{"formula": "AsSeS", "sg": "P2_1", "xc": "r2SCAN+rVV10", "elastic constant C46 [GPa]": -0.8}
{"formula": "Pd6Ga2B", "sg": "Fm-3m", "xc": "r2SCAN", "elastic constant C11 [GPa]": 224, "elastic constant C12 [GPa]": 144, "elastic constant C44 [GPa]": 29.6}
{"formula": "AgAu3", "sg": "I4/mmm", "xc": "r2SCAN", "elastic constant C11 [GPa]": 159, "elastic constant C12 [GPa]": 131, "elastic constant C13 [GPa]": 129, "elastic constant C33 [GPa]": 160, "elastic constant C44 [GPa]": 34.4, "elastic constant C66 [GPa]": 34.9}
{"formula": "Al10Mn3", "sg": "P6_3/mmc", "xc": "r2SCAN", "elastic constant C11 [GPa]": 209, "elastic constant C12 [GPa]": 68.9, "elastic constant C13 [GPa]": 48.6, "elastic constant C33 [GPa]": 179, "elastic constant C44 [GPa]": 72.8}
{"formula": "Mg2Pd3Au2", "sg": "C2/m", "xc": "r2SCAN", "elastic constant C46 [GPa]": -0.1}
{"formula": "NbWMo2", "sg": "Immm", "xc": "r2SCAN", "elastic constant C44 [GPa]": 150, "elastic constant C55 [GPa]": 98.5, "elastic constant C66 [GPa]": 93.2}
{"formula": "C20H36Sn2", "sg": "P-1", "xc": "r2SCAN+rVV10", "elastic constant C11 [GPa]": 20.6, "elastic constant C12 [GPa]": 7.2, "elastic constant C13 [GPa]": 6.6, "elastic constant C22 [GPa]": 17.2, "elastic constant C23 [GPa]": 6.3, "elastic constant C33 [GPa]": 18.6}
{"formula": "FeMnCoO4", "sg": "P4_122", "xc": "r2SCAN+U", "elastic constant C11 [GPa]": 301, "elastic constant C12 [GPa]": 94.8, "elastic constant C13 [GPa]": 137, "elastic constant C33 [GPa]": 222, "elastic constant C44 [GPa]": 83.3, "elastic constant C66 [GPa]": 38.2}
{"formula": "CrIn3S6", "sg": "R3", "xc": "r2SCAN", "elastic constant C15 [GPa]": 5.3}
{"formula": "Zr4SiN2", "sg": "Cmcm", "xc": "r2SCAN", "elastic constant C11 [GPa]": 306, "elastic constant C12 [GPa]": 127, "elastic constant C13 [GPa]": 116, "elastic constant C22 [GPa]": 282, "elastic constant C23 [GPa]": 135, "elastic constant C33 [GPa]": 319}
{"formula": "Sn3Pt2NiY3", "sg": "P-62m", "xc": "r2SCAN", "elastic constant C11 [GPa]": 194, "elastic constant C12 [GPa]": 69.3, "elastic constant C13 [GPa]": 81.9, "elastic constant C33 [GPa]": 159, "elastic constant C44 [GPa]": 66.5}
{"formula": "C9H10NO12Tb", "sg": "P-1", "xc": "r2SCAN+rVV10", "elastic constant C11 [GPa]": 94.4, "elastic constant C12 [GPa]": 13.6, "elastic constant C13 [GPa]": 21.4, "elastic constant C22 [GPa]": 28.1, "elastic constant C23 [GPa]": 26.0, "elastic constant C33 [GPa]": 54.1}
{"formula": "CuRhNiHf", "sg": "Pmmm", "xc": "r2SCAN", "elastic constant C11 [GPa]": 284, "elastic constant C12 [GPa]": 160, "elastic constant C13 [GPa]": 158, "elastic constant C22 [GPa]": 292, "elastic constant C23 [GPa]": 140, "elastic constant C33 [GPa]": 269}
{"formula": "CoHoSi", "sg": "Pnma", "xc": "r2SCAN", "elastic constant C11 [GPa]": 220, "elastic constant C12 [GPa]": 47.0, "elastic constant C13 [GPa]": 82.7, "elastic constant C22 [GPa]": 211, "elastic constant C23 [GPa]": 74.0, "elastic constant C33 [GPa]": 110}
{"formula": "InNi2Y2", "sg": "Cmmm", "xc": "r2SCAN", "elastic constant C44 [GPa]": 44.7, "elastic constant C55 [GPa]": 50.8, "elastic constant C66 [GPa]": 58.1}
{"formula": "PtRh3Zr4", "sg": "Pm", "xc": "r2SCAN", "elastic constant C11 [GPa]": 229, "elastic constant C12 [GPa]": 159, "elastic constant C13 [GPa]": 152, "elastic constant C22 [GPa]": 246, "elastic constant C23 [GPa]": 136, "elastic constant C33 [GPa]": 160}
{"formula": "SnCdCa", "sg": "P-62m", "xc": "r2SCAN", "elastic constant C11 [GPa]": 85.7, "elastic constant C12 [GPa]": 26.2, "elastic constant C13 [GPa]": 30.0, "elastic constant C33 [GPa]": 87.7, "elastic constant C44 [GPa]": 35.6}
{"formula": "Ga2RhY2", "sg": "C2/m", "xc": "r2SCAN", "elastic constant C11 [GPa]": 128, "elastic constant C12 [GPa]": 71.3, "elastic constant C13 [GPa]": 49.0, "elastic constant C22 [GPa]": 131, "elastic constant C23 [GPa]": 75.0, "elastic constant C33 [GPa]": 148}
{"formula": "Bi4GeSe7", "sg": "P-3m1", "xc": "r2SCAN+rVV10", "elastic constant C11 [GPa]": 89.6, "elastic constant C12 [GPa]": 24.4, "elastic constant C13 [GPa]": 20.7, "elastic constant C33 [GPa]": 40.0, "elastic constant C44 [GPa]": 20.7, "elastic constant C14 [GPa]": 10.0}
{"formula": "ordered Mg0.5Zn0.5TiO3", "sg": "R3", "xc": "r2SCAN", "elastic constant C15 [GPa]": 1.2}
{"formula": "Hf2ON2", "sg": "P1", "xc": "r2SCAN", "elastic constant C24 [GPa]": 1.6, "elastic constant C25 [GPa]": 3.6, "elastic constant C26 [GPa]": -7.0, "elastic constant C34 [GPa]": 3.3, "elastic constant C35 [GPa]": 1.6, "elastic constant C36 [GPa]": 9.4}
{"formula": "Ir2Co3Ca2B4", "sg": "Fmmm", "xc": "r2SCAN", "elastic constant C44 [GPa]": 108, "elastic constant C55 [GPa]": 113, "elastic constant C66 [GPa]": 101}
{"formula": "SnAu3Pd4", "sg": "I4/mmm", "xc": "r2SCAN", "elastic constant C11 [GPa]": 210, "elastic constant C12 [GPa]": 119, "elastic constant C13 [GPa]": 155, "elastic constant C33 [GPa]": 183, "elastic constant C44 [GPa]": 69.1, "elastic constant C66 [GPa]": 28.4}
{"formula": "dicalcium hexaborate", "sg": "P2_1/c", "xc": "r2SCAN", "elastic constant C44 [GPa]": 61.1, "elastic constant C55 [GPa]": 51.4, "elastic constant C66 [GPa]": 78.8, "elastic constant C15 [GPa]": 44.6, "elastic constant C25 [GPa]": 15.4, "elastic constant C35 [GPa]": 23.6}